Simulation summary

## CaTiSb$_2$ (No. 160)
r2SCAN results
cell volume (hexagonal axes): 320.6 Å³
number of formula units Z: 3

## RuI2F4 (P-1)
r2SCAN+rVV10 results
unit cell volume (Z = 1): 137.3 Å³

## Mo$_6$IrPt (No. 123)
r2SCAN results
unit cell volume (8 atoms): 122.5 Å³
volume per atom: 15.31 Å³

## FrNa$_2$Li$_2$CuP$_2$ (No. 12)
HSE06 results
unit-cell volume: 405.7 Å³
number of formula units Z: 2

## TaWAs$_2$ (No. 44)
r2SCAN+SOC results
cell volume (16 atoms): 267.7 Å³

## Ca3AuSn2 (P4/mmm)
PBEsol results
volume of the unit cell: 153.7 Å³
number of formula units Z: 1
volume per atom: 25.62 Å³

## Zn$_3$SCl$_4$ (No. 119)
r2SCAN+D4 results
cell volume V (Z = 2): 369.4 Å³
volume per atom: 23.09 Å³

## Sn$_3$CuAg$_2$ (No. 167)
r2SCAN+SOC results
unit cell volume (hexagonal axes, Z = 6): 778.5 Å³

## K$_4$Cu$_3$Sn$_{20}$ (No. 146)
PBEsol results
unit cell volume (hexagonal axes, Z = 3): 2526 Å³

## SrCuAsF$_7$ (No. 2)
r2SCAN results
volume of the unit cell (Z = 2): 401.2 Å³
volume per atom: 20.06 Å³

## MgAlBF8 (Cm)
HSE06+D3(BJ) results
volume of the unit cell (22 atoms): 283.8 Å³

## AuAlSe2 (P2/c)
PBEsol results
unit cell volume: 172.2 Å³
number of formula units Z: 2
volume per atom: 21.52 Å³

## Nb6Zn7 (R-3m)
r2SCAN results
conventional cell volume (hexagonal axes): 602.2 Å³
number of formula units Z: 3

## ordered CdSe$_{0.5}$Te$_{0.5}$ (No. 115)
PET-OMat-S (machine-learned potential) results
unit cell volume: 132.2 Å³
number of atoms in the cell: 4

## MgScCo$_3$Ni (No. 160)
r2SCAN results
unit cell volume (hexagonal axes, 18 atoms): 240.0 Å³

## HfRuNiSi$_2$ (No. 119)
PBEsol results
volume of the conventional unit cell (10 atoms): 141.2 Å³